{"formula": "MgTiS2", "sg": "#166", "xc": "r2SCAN", "net magnetic moment per f.u. [μ_B]": 0.00}
{"formula": "Ta2Au2Ge", "sg": "#127", "xc": "r2SCAN", "remark": "the magnetic order is undecided", "net magnetic moment per f.u. [μ_B]": 0.00}
{"formula": "Y12Ni6Cd", "sg": "#204", "xc": "r2SCAN", "remark": "the magnetic order is undecided", "net magnetic moment per f.u. [μ_B]": 1.99}
{"formula": "Fe4CoGa", "sg": "#123", "xc": "HSE06", "net magnetic moment per f.u. [μ_B]": 13.91}